ScPd5S (space group P4/mmm) by r2SCAN => lattice constant a 3.988 Å, lattice constant c 6.901 Å
Ag2WSe4 (space group I-42m) by r²SCAN+rVV10 => lattice constant a 5.991 Å, lattice constant c 10.38 Å, density 6.379 g/cm³, mean distance to the nearest neighbour 2.439 Å
CsCdBiBr6 (space group P312) by HSE06 => lattice constant a 7.367 Å, lattice constant c 8.152 Å, density 4.047 g/cm³, mean distance to the nearest neighbour 2.906 Å, shortest distance between two atoms 2.799 Å
Sr3Ga4 (space group Immm) by r2SCAN => lattice constant a 4.327 Å, lattice constant b 4.787 Å, lattice constant c 19.48 Å, density 4.459 g/cm³, mean distance to the nearest neighbour 2.886 Å, shortest distance between two atoms 2.491 Å
TiGe3O8 (space group Pmmm) by r2SCAN => lattice constant a 2.881 Å, lattice constant b 6.317 Å, lattice constant c 6.336 Å
Hf2Ni2GaBi (space group I-42d) by r2SCAN => lattice constant a 6.040 Å, lattice constant c 12.02 Å, density 11.40 g/cm³, mean distance to the nearest neighbour 2.550 Å, shortest distance between two atoms 2.519 Å
BeZnSeTe (space group Pmm2) by HSE06 => lattice constant a 3.971 Å, lattice constant b 4.006 Å, lattice constant c 5.708 Å, density 5.139 g/cm³, mean distance to the nearest neighbour 2.384 Å
La2NiCu (space group Amm2) by PBEsol => lattice constant a 4.400 Å, lattice constant b 3.838 Å, lattice constant c 10.82 Å, density 7.269 g/cm³, mean distance to the nearest neighbour 2.752 Å